DFT results

- Mg2ScAs2 [P-3m1, no. 164], -3% biaxial strain parallel to (10-10): HSE06+D3(BJ) calculated band gap 0.00 eV
- film of Ti(0001) on Si3N4(0001) (α-silicon nitride structure): r2SCAN+rVV10 spacing 1.62 Å
- Ca12Bi4N3Se [Im-3m, no. 229]: r2SCAN+rVV10 bulk modulus 52 GPa
- Na3Ca3OsO8 [R-3m, no. 166]: HSE calculated band gap 1.22 eV
- TlNb(PO4)2 [C2/m, no. 12]: r²SCAN hole mass (at 12° from [10−1]) 3.1 m_e, hole mass (along b) 5.6 m_e, hole mass (at 14° from [101]) 8.9 m_e
- Mg4TaPd15 [P4/mmm, no. 123]: r²SCAN mean Bader basin volume (Mg) 5.4 Å³, mean Bader basin volume (Ta) 12.7 Å³, mean Bader basin volume (Pd) 18.0 Å³
- Ag2InGa3 [R-3m]: r²SCAN quadrupole coupling size (Ga) 19.1 MHz, highest NQR line (Ga) 9.64 MHz
- La4PtAl12 [Im-3m, no. 229]: r²SCAN volume 20.9 Å³/atom
- Mg2Ni4Si3 [Cmce, no. 64]: HSE calculated band gap 0.00 eV
- RbSm(CO3)2 [C2/c, no. 15]: r²SCAN (remark: 4f levels left out) energy above hull 0.0 meV/atom, density 4.19 g/cm³
- ordered CdSe0.75S0.25 [Pmn21, no. 31], F_Se center, Wyckoff site 4b, x = 0.25, y = 0.33, z = 0.12: r2SCAN+rVV10 with HSE06 band edges (remark: further charges may be stable) transition level above valence band (+1/-1) 1.69 eV, transition level below conduction band (+1/-1) 0.04 eV
- RbCu3Ni4(P2O6F)(P2O7)3 [P1, no. 1]: r2SCAN+U formation energy -2.06 eV/atom
- C23H14O3 [P-1, no. 2]: r2SCAN+rVV10 hole mass (at 5° from c) 5.1 m_e, hole mass (at 5° from the normal to the ac plane) 27 m_e
- monoclinic ZrO2, H_i–N_O pair: HSE (remark: N_O–H_i(+6) may not be converged; shallow levels aren't counted) highest stable charge 6 e
- Os/CdTe(110) stack: r2SCAN with HSE06 band edges (remark: this method failed a lab check: a barrier's change between two contacts on one III–V crystal; this method failed a lab check: a barrier's change between two nitrides or other such compounds on Si or Ge) electron barrier 0.20 eV, hole barrier 1.05 eV
- TaSiO4 [P3]: r²SCAN formation energy -2.91 eV/atom
- Ag2AuGeS4 [I-42m]: r²SCAN (remark: metallic, and in good metals electrons carry most of the heat) bulk over shear modulus 3.94, longitudinal sound speed 3.95 km/s, transverse sound speed 1.72 km/s, mean sound speed 1.94 km/s, Debye temperature 206 K, minimum lattice thermal conductivity 0.52 W/(m K)
- Pb3SnSe4 (100) [I4/mmm, no. 139], film 12.1 angstroms in thickness: r2SCAN+rVV10 surface electron affinity 3.32 eV
- Fr2BeH4 [Pnma, no. 62]: r²SCAN electron mass (along a) 0.64 m_e, electron mass (along b) 0.66 m_e, electron mass (along c) 0.94 m_e
- TiV2O4 [Fd-3m, no. 227]: PBEsol+U static dielectric constant 11.8
- SrY2Al9 [R-3m, no. 166]: r²SCAN field gradient Vzz (Sr) 0.39 ×10²¹ V/m², field gradient's asymmetry (Sr) 0.00, quadrupole coupling size (Sr) 2.86 MHz, highest NQR line (Sr) 0.477 MHz, field gradient Vzz (Y) 2.44 ×10²¹ V/m², field gradient's asymmetry (Y) 0.00
- KBa4Sb3O [I4/mcm, no. 140]: r2SCAN + SOC (remark: The undoped crystal's own electrons and holes change the coefficient by 10 μV/K or more up to 10¹⁸ per cm³ at 900 K, and the second set's often at heavier doping and lower temperature too. Those values hang on the gap, and on giving electrons and holes the same relaxation time. r2SCAN usually makes a gap too narrow. HSE06 gives these bands a gap of 1.59 eV) undoped Seebeck coefficient with scattering by density of states (600 K) -868 μV/K, undoped Seebeck coefficient with scattering by density of states (900 K) -655 μV/K
- Mo2CrAl3Ge3 [Fdd2, no. 43], double counting: fixed, bands: pbesol, kelvin: 600: PBEsol+DMFT at 600 K with a fixed double counting magnetic ions' share of the states at the poorer edge of the gap by DMFT, taken as 0 if there is no gap or a wide band sets it 0.00 %
- Rb3K3CoF8 [R-3m, no. 166]: r2SCAN+U site moments (Co) 2.67 μB